DFT results

crystal, space group, theory, volume of the unit cell [Å³], number of atoms in the cell, volume per atom [Å³]
Si, Pm-3m, r2SCAN+D3(BJ), 15.91, 1, 15.91